Calculated properties

ordered Ta0.5Nb0.5PtS3Se in Cm, -4.5% biaxial (001) strain at constant perpendicular cell length
functional: rVV10
remark: without LO-TO splitting
highest zone-center phonon frequency: 395 cm⁻¹

Tb2GeBr2 in P-3m1
functional: r2SCAN+rVV10
electron density of states mass: 1.0 m_e
effective density of conduction states at 300 K: 2.6e+19 per cm³
distance to the next conduction band: 2.50 eV
hole mass: 1.1 m_e
hole density of states mass: 2.3 m_e
effective density of valence states at 300 K: 9e+19 per cm³

AgPdSbTe3 in Pnma
functional: r2SCAN+rVV10
field gradient Vzz (Ag): 6.63 ×10²¹ V/m²
field gradient's asymmetry (Ag): 0.09
field gradient Vzz (Pd): 3.02 ×10²¹ V/m²
field gradient's asymmetry (Pd): 0.57
quadrupole coupling size (Pd): 48.2 MHz
highest NQR line (Pd): 13.7 MHz

Rb3Cr(OH)6 in R-3c
functional: r2SCAN+U shifted to the HSE06 gap
refractive index at long wavelengths: 1.60
electronic permittivity: 2.57
refractive index at 589 nm: 1.62
birefringence at long wavelengths: 0.042
birefringence at 589 nm: 0.045
Abbe number: 47

Ba2Ag8S7 in Pmn21
functional: HSE
calculated band gap: 1.96 eV

PSe in C2/m
functional: r2SCAN+rVV10
electron mass (along b): 0.23 m_e
electron mass (at 6° from the normal to the ab plane): 0.25 m_e
electron mass (at 6° from a): 0.83 m_e

Sr2IrPt3Al4 in P-4m2
functional: PBEsol with spin–orbit coupling
phonon energy below which half of the resistivity at 77 K lies: 9.5 meV

InxGa1−xP (x = 0.625)–InxAl1−xP (x = 0.4375) heterointerface grown on GaAs0.75P0.25(001)
functional: HSE06 with spin–orbit coupling
electron barrier from the first layer into the second: 0.0560 eV
hole barrier from the first layer into the second: 0.370 eV
calculated first layer's gap: 1.77 eV
calculated second layer's gap: 2.20 eV